{"formula": "MnNi2AuN", "sg": "P4/mmm", "xc": "DFT (r2SCAN)", "energy above the convex hull [meV/atom]": 0.0, "cohesive energy of the solid [eV per atom]": 4.42, "D(E_F) [per eV per atom]": 0.42, "bare Sommerfeld coefficient [mJ/(mol K²)]": 4.95, "calculated density [g/cc]": 10.97, "formation energy with SOC [eV per atom]": -0.275}
{"formula": "LaZn4Ga3", "sg": "P4/mmm", "xc": "DFT (r2SCAN)", "energy above the convex hull [meV/atom]": 14, "cohesive energy of the solid [eV per atom]": 2.66, "D(E_F) [per eV per atom]": 0.24, "bare Sommerfeld coefficient [mJ/(mol K²)]": 4.48, "calculated density [g/cc]": 6.83}